First-principles data

2H-carborundum in P63mc, No. 186, +1.6% (11-20) biaxial strain, out-of-plane dimension fixed by GFN1-xTB (tight binding) → E_strain 8.920 meV per atom, mean biaxial stress (tension positive) 7.657 GPa
Ti in P6/mmm, +1% uniaxial strain along [1-100], other dimensions held by PET-OMAD-S (machine-learned potential) → E_strain 0.959 meV per atom, σ (uniaxial, tension positive) 1.877 GPa
Mg3ZnO4 in Cmmm, No. 65, +1.5% strain along [100], no Poisson relaxation by MACE-MPA-0 (machine-learned potential) → E_strain 1.959 meV per atom, σ (uniaxial, tension positive) 4.218 GPa
InGaSe2, 2D form, +1% in-plane biaxial strain by DFT-PBEsol → E_strain 1.308 meV per atom, mean in-plane stress (σxx + σyy)/2 (negative in compression) 0.773 N/m
cooperite (platinous sulfide), -2.25% strain along [001], no Poisson relaxation by GFN1-xTB (tight binding) (remark: doubtful: it relaxed to a cell whose proportions differ from the given one's by over 8%) → E_strain 7.389 meV per atom, σ (uniaxial, tension positive) -5.847 GPa
FeCrO4 (ferrous chromate), 2D form, +3% in-plane uniaxial strain perpendicular to the shortest lattice vector, other dimensions fixed by PET-OMat-S (machine-learned potential) → E_strain 6.283 meV per atom, uniaxial stress as force per unit width (positive for tension) 2.482 N/m
antifluorite dilithium oxide, sheared by +2.25% between the [001] and [110] axes by WC → E_strain 0.665 meV per atom, shear stress 1.140 GPa
PbTiO3 (lead(II) titanate) in P4mm, No. 99, +3% (001) biaxial strain, out-of-plane dimension fixed by DFT-PBEsol → E_strain 21.98 meV per atom, mean biaxial stress (tension positive) 8.883 GPa
TiSiC2 in P-4m2, -2.4% biaxial strain in the (110) plane, other dimensions held by DFT (LDA) → E_strain 18.33 meV per atom, mean biaxial stress (tension positive) -11.33 GPa
antifluorite disodium selenide, +3% (001) biaxial strain, out-of-plane dimension fixed by DFT-PBE → E_strain 6.779 meV per atom, mean biaxial stress (tension positive) 1.579 GPa
LiBSiO4 in I-4, No. 82, (001) in-plane biaxial strain of +0.8% by DFT-PBEsol → E_strain 0.382 meV per atom, mean biaxial stress (tension positive) 1.145 GPa
B2NP in P-4m2, No. 115, under uniaxial strain of +0.5% in the [001] direction by GFN1-xTB (tight binding) → E_strain 0.272 meV per atom, σ (uniaxial, tension positive) 1.961 GPa
Ta3Mn3Sb2 in Pmm2, No. 25, (010) in-plane biaxial strain of +2.4% by PET-OMat-S (machine-learned potential) → E_strain 15.42 meV per atom, mean biaxial stress (tension positive) 6.067 GPa
Cu2InAlSe4 in P-3m1, +0.75% uniaxial strain along [11-20] by PET-MAD-S 1.6 (machine-learned potential) → E_strain 0.246 meV per atom, σ (uniaxial, tension positive) 0.436 GPa
zinc-blende GaAs in F-43m, -1% biaxial strain in the (001) plane by PET-MAD-S 1.6 (machine-learned potential) → E_strain 1.616 meV per atom, mean biaxial stress (tension positive) -1.113 GPa
B11 ZrAg, under uniaxial strain of +2.4% in the [110] direction by MEAM (force field) → E_strain 4.591 meV per atom, σ (uniaxial, tension positive) 3.057 GPa
2H-MoSSe in P63mc, +2% biaxial strain in the (0001) plane by PET-MAD-S 1.6+D3(BJ) (machine-learned potential) → E_strain 10.04 meV per atom, mean biaxial stress (tension positive) 4.000 GPa
Na3As-type trisodium phosphide, (0001) in-plane biaxial strain of +1% by DFT-r2SCAN → E_strain 1.008 meV per atom, mean biaxial stress (tension positive) 0.717 GPa
zinc blende aluminum monophosphide in F-43m, No. 216, (001) in-plane biaxial strain of -1.5% by GFN1-xTB (tight binding) → E_strain 3.136 meV per atom, mean biaxial stress (tension positive) -1.609 GPa
MnFe2 in P-3m1, No. 164, (0001) in-plane biaxial strain of -2% by DFT-PBEsol (remark: doubtful) → E_strain 14.44 meV per atom
C54 titanium disilicide in Fddd, No. 70, under uniaxial strain of -0.75% in the [010] direction by MACE-MPA-0 (machine-learned potential) → E_strain 0.584 meV per atom, σ (uniaxial, tension positive) -1.788 GPa
hexagonal LaCl3 in P63/m, -4.5% biaxial strain in the (0001) plane, other dimensions held by PET-OMat-S (machine-learned potential) → E_strain 24.54 meV per atom, mean biaxial stress (tension positive) -3.558 GPa
KYS2 in R-3m, -0.75% biaxial strain in the (0001) plane by PW91 → E_strain 1.012 meV per atom, mean biaxial stress (tension positive) -0.777 GPa
NbWMo2 in Pm, -3% biaxial strain in the (001) plane by PET-OMAD-S (machine-learned potential) → E_strain 29.30 meV per atom, mean biaxial stress (tension positive) -9.956 GPa